Computed values

GFN1-xTB (tight binding) predicts that ordered Si0.5Sn0.5 (space group P-3m1, No. 164) (+1% strain applied along the [11-20] axis) has a strain energy per atom of 0.465 meV per atom and a stress along the uniaxial loading direction (positive for tension) of 0.602 GPa.